DFT results

When Li7Zn8N8 (space group F-43m) is calculated with r²SCAN, the cell volume (Z = 4) is 901.6 Å³.

We ran HISS on SnFeRuZr (space group P$\bar{4}$3m) and found that its volume of the unit cell (16 atoms) is 248.6 Å³.

We ran r2SCAN+rVV10 on Sn$_{3}$SrSe$_{4}$ (space group R$\bar{3}$m) and found that its unit cell volume (hexagonal axes, 24 atoms) is 674.2 Å³ and its volume per atom is 28.09 Å³.

We ran r²SCAN on SbB$_{2}$O$_{2}$F$_{5}$ (space group P$\bar{1}$) and found that its volume of the conventional unit cell (Z = 2) is 269.6 Å³.